Computed values

r²SCAN+rVV10 run on amorphous 56.5SiO2·30.5MgO·13Y2O3 (remark: a learned potential made the glass) finished: harmonic heat capacity (100 K) = 0.239 J/(g K), harmonic heat capacity (150 K) = 0.379 J/(g K), harmonic heat capacity (200 K) = 0.492 J/(g K), harmonic heat capacity (250 K) = 0.581 J/(g K), harmonic heat capacity (300 K) = 0.651 J/(g K), harmonic heat capacity (400 K) = 0.751 J/(g K)
r²SCAN+U and HSE06 run on SrLaCrO4 (I4mm) (remark: signs depend on the cell's orientation) finished: piezoelectric stress coefficient (e15) = 0.38 C/m², piezoelectric stress coefficient (e31) = 0.16 C/m², piezoelectric stress coefficient (e33) = -0.56 C/m²
r²SCAN run on Cs2LiLa(BO3)2 (Pbcm), at 300 K finished: lattice thermal conductivity = 0.94 W/(m K), isotopically pure lattice thermal conductivity = 0.95 W/(m K), lattice thermal conductivity in 100 nm grains = 0.82 W/(m K), lattice thermal diffusivity = 0.51 mm²/s, isochoric heat capacity = 1.85 MJ/(m³ K)
HSE06 run on a-Si33.33O66.67, missing O atom, ⟨…⟩ over sites (remark: this method missed its lab check; a learned potential made the glass; HSE06 spreads holes too much in silica; only 5 of 12 sites gave a value) finished: vertical level above valence band (charge -1 to -2) = 8.86 eV, vertical level below conduction band (charge -1 to -2) = -1.37 eV
LAK run on beryllium hafnium silicide (BeHfSi) (P6_3/mmc), (11-20) surface, 5.5 Å thick film (remark: doubtful: it includes the strain energy of another functional's geometry) finished: surface energy = 2.37 J/m²
r²SCAN run on NiCu8Au2 intermetallic (C2/m) finished: interband ε2 (3 eV) = 8.0, interband ε2 (5 eV) = 5.9
SevenNet-0 (machine-learned potential) run on Cs2SeS2 (Cmc2_1), uniaxial strain ∥ [001]: -2% finished: volume = 37.8 Å³ per atom
r²SCAN with spin–orbit coupling run on palladium diselenide (PdSe2) (C2/c) (remark: The undoped crystal's own electrons and holes change the coefficient by 10 μV/K or more up to 10¹⁹ per cm³ at 300 K, up to 10²⁰ at 600 K and up to 10²¹ at 900 K, and the second set's often at heavier doping and lower temperature too. Those values, of which some even have their sign reversed, hang on the gap, and on giving electrons and holes the same relaxation time. r2SCAN usually makes a gap too narrow. HSE06 gives these bands a gap of 0.71 eV) finished: undoped Seebeck coefficient (third, 300 K) = -110 μV/K, undoped Seebeck coefficient (third, 600 K) = -70 μV/K, undoped Seebeck coefficient (third, 900 K) = -74 μV/K
r²SCAN run on silver bismuth fluoride (Ag2BiF5) (Pnma) finished: electrons per atom (filled shells, Ag 4d) = 9.9, band centre from the valence band top (filled shells, Ag 4d) = -0.75 eV, electrons per atom (filled shells, Bi 6s) = 1.9, band centre from the valence band top (filled shells, Bi 6s) = -8.11 eV, electrons per atom (filled shells, Bi 6p) = 1.0, band centre from the valence band top (filled shells, Bi 6p) = -5.09 eV
r²SCAN+rVV10 run on C16H13ClO3 (P-1) finished: hole mass (along a) = 2.9 m_e, hole mass (at 5° from c) = 48 m_e
r²SCAN+U run on copper mercury oxide (CuHgO2) (C2/m) finished: shear modulus = 20 GPa, Young's modulus = 55 GPa
HSE06 run on SrLaTa2O3N3 (P1) finished: calculated least direct gap = 2.06 eV, calculated band gap with spin-orbit coupling = 2.02 eV, calculated least direct gap with spin-orbit coupling = 2.02 eV
HSE06 run on brannerite-type magnesium metavanadate, Li-for-Mg substitution finished: transition level above valence band (+3/+2) = 0.14 eV, transition level below conduction band (+3/+2) = 4.02 eV
r²SCAN+rVV10 run on Ti3VTe6 (R-3) finished: shear modulus = 36.6 GPa, Young's modulus = 86.8 GPa, Poisson ratio = 0.19, density = 6.28 g/cm³, hydrostatic bulk modulus = 46.2 GPa, universal anisotropy index = 0.20
r²SCAN run on Pt6Cu5Sn intermetallic (Immm) finished: nearest neighbours (Pt–Cu) = 2.59 Å, nearest neighbours (Pt–Sn) = 2.71 Å
r²SCAN run on La8RuRhIr2 intermetallic (P2/m) finished: electrons per atom (filled shells, La 5d) = 2.0, band centre from the Fermi level (filled shells, La 5d) = -2.01 eV, electrons per atom (filled shells, La 4f) = 0.2, band centre from the Fermi level (filled shells, La 4f) = -2.20 eV, electrons per atom (filled shells, Ru 4d) = 7.4, band centre from the Fermi level (filled shells, Ru 4d) = -2.09 eV
LDA run on strontium iron lead oxide (Sr3Fe2PbO9) (P-3m1) finished: calculated band gap = 0.00 eV
r²SCAN+D3(BJ)+SOC run on MoVS3Se (Cm), free-standing 2D crystal, 1-layer finished: energy of formation = -0.88 eV per atom
r²SCAN run on Ti3P-type Nb3Si (P4_2/n) finished: width of the hyperbolic range of photon energy = 0.00 eV, chroma C* = 2, lightness L* = 80, redness a* = 1, yellowness b* = 2, least plasma energy over polarisations = 1.96 eV
r²SCAN+rVV10 run on Ni3Te4 (R-3m) finished: nearest neighbours (Ni–Ni) = 2.46 Å, nearest neighbours (Ni–Te) = 2.49 Å
r²SCAN run on LiRhIn2 intermetallic (Fm-3m), (100) surface, terminated by a half layer of In over LiRh finished: tensile surface stress averaged over directions = 1.0 N/m
r²SCAN run on strontium lanthanum yttrium sulfide (SrLa2YS4) (P2/m) finished: states at the Fermi level per eV per atom of its element (Sr 4d) = 0.26, states at the Fermi level per eV per atom of its element (La 5d) = 0.88, states at the Fermi level per eV per atom of its element (La 4f) = 0.19, states at the Fermi level per eV per atom of its element (Y 4d) = 0.62, states at the Fermi level per eV per atom of its element (S 3p) = 0.062
r²SCAN run on elemental silicon (Si) (Cm) finished: gap slope with pressure = -14.8 meV/GPa, calculated gap slope with log volume = 1.29 eV, calculated least direct gap slope with log volume = 1.29 eV, hydrostatic bulk modulus = 87.1 GPa [experimental value: Si (Fd-3m): bulk modulus 97.8 GPa (single crystal, 293 K, from single-crystal elastic constants); Si (diamond, Fd-3m): pressure slope of the gap -14.1 meV/GPa (300 K)]
r²SCAN+rVV10 run on cubic NaI(100) on a trigonal SrMg2N2(0001) substrate finished: work of separation = 0.297 J/m², shortest distance across = 2.76 Å, interface dipole = 0.294 eV
HSE06 with spin–orbit coupling run on rock-salt cadmium monoxide finished: undoped Seebeck coefficient with scattering by density of states (600 K) = -661 μV/K, undoped Seebeck coefficient with scattering by density of states (900 K) = -414 μV/K
PBEsol run on tin silicide (SnSi7) (Amm2) finished: volume = 21.6 Å³ per atom
r²SCAN run on Ca5Ru2N6 (C2/c) finished: bulk modulus = 96 GPa
r²SCAN run on WMoRuCo5 (C2), -1.6% uniaxial strain along [010] finished: density of states within about 0.4 eV of the Fermi level = 0.839 states/eV per atom, energy relative to the unstrained cell = 4.088 meV/atom, uniaxial stress, positive in tension = -7.035 GPa
r²SCAN+rVV10 run on NiAl2Se4 (R-3m) finished: field gradient Vzz (Ni) = 1.15 ×10²¹ V/m², field gradient's asymmetry (Ni) = 0.10, quadrupole coupling size (Ni) = 4.52 MHz, highest NQR line (Ni) = 2.26 MHz, field gradient Vzz (Al) = -2.32 ×10²¹ V/m², field gradient's asymmetry (Al) = 0.02
r²SCAN+rVV10 with HSE06 band edges run on mercury cadmium sulfide (HgCd2S3) (Cc), Ni-for-Cd substitution, 4a (0.5, 0.08, 0.5) finished: zero phonon line (electron capture at charge +1) = 1.20 eV, relaxation energy (electron capture at charge +1) = 0.26 eV, mean phonon energy (electron capture at charge +1) = 29 meV, lower bound on the Huang Rhys factor (electron capture at charge +1) = 9.0, classical barrier to nonradiative capture (electron capture at charge +1) = 0.83 eV, emission peak if radiative (electron capture at charge +1) = 0.93 eV
vdW-DF2 run on Rb2PoBr6 (Fm-3m), In-for-Po substitution, 1 out of 4 (remark: doubtful: the moment doesn't fit the electron count, so bands are partly filled on this k-mesh) finished: net spin moment of the cell = 0.643 μB, largest spin moment on one atom = 0.051 μB
r²SCAN+rVV10 with HSE06 band edges run on cubic HfRu(111) on top of rhombohedral Ca2AsI(0001) (remark: this method failed a lab check: a barrier's change between two metals on one substrate) finished: electron barrier = 1.31 eV, hole barrier = 0.794 eV